Computed values

According to r²SCAN, PdCu<sub>14</sub>As (Amm2, no. 38) has an energy above hull of 43 meV/atom, a cohesive energy of 3.85 eV/atom, a states at Fermi level of 0.36 per eV per atom, an unenhanced Sommerfeld coefficient of 13.4 mJ/(mol K²) and a density of 9.27 g/cm³.